crystal & symmetry & theory & remark & result \\
\hline
trigonal cesium rubidium tin fluoride (CsRbSnF$_6$) & P3m1 & PBEsol & - & cell volume (9 atoms) 162.4 Å³; volume per atom 18.05 Å³ \\
rhombohedral barium zinc molybdenum oxide (Ba$_2$ZnMoO$_6$) & R$\bar{3}$m & r²SCAN & - & cell volume (hexagonal axes) 829.2 Å³; number of formula units Z 6 \\
2H-silicon carbide & - & PBEsol & - & cell volume (4 atoms) 41.87 Å³ \\
orthorhombic copper zinc aluminum phosphide (CuZnAlP$_2$) & Pmmm & r²SCAN & - & cell volume (5 atoms) 88.80 Å³ \\
tetragonal titanium orthosilicate & I$\bar{4}$ & PBEsol & - & cell volume 247.3 Å³; number of formula units Z 2; volume per atom 20.61 Å³ \\
L21 MoCo$_2$Ge & - & PBEsol & doubtful & cell volume 196.4 Å³; number of atoms in the cell 16 \\
rock-salt GaP & Fm-3m & MS2 & - & cell volume 134.3 Å³; number of formula units Z 4 \\
orthorhombic Ge6 Hf5 Ni3 Pt3 Zr1 & Pmm2 & PET-OMat-S (machine-learned potential) & - & cell volume 328.2 Å³; number of formula units Z 1 \\